Simulation summary

| Crystal | Symmetry | System | Method | Result |
|---|---|---|---|---|
| K1 Sb1 Se2 | P-1 | - | HSE06 hybrid DFT | calculated Eg (direct) 2.13 eV |
| SrRuO3 | I4/mcm | (001) surface, ending in RuO2 over SrO and, on the other side, ending in SrO over RuO2 | r2SCAN meta-GGA | mean E_surf 1.24 J/m2; mean tensile surface stress averaged over in-plane directions 2.1 N/m |
| Co2MnSn (110) (Fm-3m)/BaTiO3 (100) (P4mm) | - | - | r²SCAN+rVV10 | shortest distance across the interface 2.01 Å; interfacial dipole 0.27 eV |
| Ag2 Cr2 O6 Pd1 | C2/m | - | HSE06 hybrid DFT | calculated Eg (direct) 2.77 eV |